Simulation summary

formula & space group & system & method & result & experiment \\
\hline
YAlB4 & Cmmm & - & DFT-r2SCAN & resistivity times mean free path along worst axis 42.7 ×10⁻¹⁶ Ω m² & - \\
Sc3NiZn8 & R3m & - & DFT-r2SCAN & nearest neighbours (Zn–Zn) 2.51 Å; nearest neighbours (Sc–Ni) 2.74 Å; nearest neighbours (Sc–Zn) 2.89 Å & - \\
PtRh$_{2}$La$_{2}$Si$_{3}$ & Amm2 & - & DFT-r2SCAN & formation energy -1.19 eV per atom & - \\
Pt$_{4}$Mo$_{5}$ & I4/mmm & - & DFT-r2SCAN & theoretical band gap 0.00 eV & - \\
Cu2HfSe3 & C2/m & interstitial Cu & r²SCAN with HSE06 band edges & transition level above valence band (+1/0) 1.21 eV; transition level below conduction band (+1/0) 0.06 eV & - \\
WO$_{9}$S$_{2}$ & P2$_{1}$/c & - & r²SCAN+rVV10 & elastic constant (C44) 21.8 GPa; elastic constant (C55) 15.8 GPa; elastic constant (C66) 14.4 GPa; elastic constant (C15) 0.8 GPa; elastic constant (C25) 2.6 GPa; elastic constant (C35) -8.2 GPa & - \\
Na$_{2}$CsAsSe$_{4}$ & I$\bar{4}$2m & - & DFT-PBEsol & hole mass (harmonic mean over directions) 1.551 m_e; shear modulus (Hill average) 6.51 GPa; Young's modulus (Hill average) 17.55 GPa; elastic constant C11 39.42 GPa; elastic constant C12 18.56 GPa & - \\
RhFeAs$_{6}$ & C2/m & - & DFT-r2SCAN & electrons per atom (filled shells, Fe 3d) 6.9; band centre from the Fermi level (filled shells, Fe 3d) -2.02 eV; electrons per atom (filled shells, Rh 4d) 8.2; band centre from the Fermi level (filled shells, Rh 4d) -3.12 eV; electrons per atom (filled shells, As 4s) 1.7; band centre from the Fermi level (filled shells, As 4s) -11.09 eV & - \\
Sn$_{2}$Ni$_{5}$La & Immm & - & DFT-r2SCAN & mean Bader basin volume (La) 21.1 Å³; mean Bader basin volume (Ni) 14.1 Å³; mean Bader basin volume (Sn) 20.6 Å³ & - \\
GaCu$_{2}$Pd$_{5}$ & Pbam & - & DFT-r2SCAN & theoretical band gap 0.00 eV & - \\
C$_{30}$H$_{22}$Cl$_{2}$CuN$_{2}$O$_{12}$ & P$\bar{1}$ & - & DFT-HSE06 & theoretical least direct gap 3.57 eV & - \\
CaTi2O4-type Fe$_{3}$O$_{4}$ & - & - & r²SCAN+U & magnetic moment 0.00 μB per atom & Fe3O4 (magnetite, Fd-3m): saturation moment per atom = 0.586 μB (0 K) \\